Simulation summary

Task: estimate the GGA-PBE result for Ga$_{6}$Al$_{2}$NP$_{7}$ (space group Pm, no. 6).
Answer: volume of the unit cell 312.3 Å³ and number of formula units Z 1

Q: What does GGA-PBEsol give for BaSrPt$_{2}$Ge$_{6}$ (space group Amm2, no. 38)?
A: The volume of the unit cell is 413.7 Å³ and the number of formula units Z is 2.

Task: estimate the GGA-PBEsol result for ZnPd$_{2}$Si$_{2}$ (space group C2/m, no. 12).
Answer: volume of the unit cell 157.5 Å³ and number of formula units Z 2

Task: estimate the GGA-PBEsol result for dipotassium ditungstate (space group P2$_{1}$/c, no. 14).
Answer: volume of the unit cell (Z = 2) 320.5 Å³ and volume per atom 14.57 Å³

Q: What does MACE-MPA-0 (machine-learned potential) give for RbGeO (space group I4/mmm, no. 139) (remark: doubtful: it relaxed to a cell whose proportions differ from the given one's by over 8%)?
A: The volume of the unit cell is 357.0 Å³ and the number of atoms in the cell is 12.

Q: What does r²SCAN give for Be$_{2}$AlSbO$_{6}$ (space group C2, no. 5)?
A: The volume of the unit cell (20 atoms) is 181.0 Å³ and the volume per atom is 9.050 Å³.

Task: estimate the GGA-PBEsol result for InAlN$_{2}$ (space group P-4m2, no. 115).
Answer: volume of the unit cell 51.08 Å³ and number of formula units Z 1

Task: estimate the GGA-PBEsol result for Mg$_{2}$ZrGeO$_{6}$ (space group R3, no. 146).
Answer: volume of the unit cell (hexagonal axes) 316.7 Å³ and number of formula units Z 3

Task: estimate the AM05 result for Cs$_{2}$SiCl$_{5}$I (space group I4mm, no. 107).
Answer: volume of the unit cell 591.8 Å³ and number of formula units Z 2

Q: What does GGA-PBE give for Na$_{2}$Ti$_{2}$Sb$_{2}$O (space group I4/mmm, no. 139)?
A: The volume of the unit cell is 290.1 Å³ and the number of atoms in the cell is 14.

Task: estimate the MACE-MPA-0 (machine-learned potential) result for WCoGe (space group Pnma, no. 62).
Answer: volume of the unit cell 159.3 Å³ and number of atoms in the cell 12

Task: estimate the revPBE result for GeVCSn (space group Pmm2, no. 25).
Answer: volume of the unit cell (Z = 1) 77.82 Å³ and volume per atom 19.45 Å³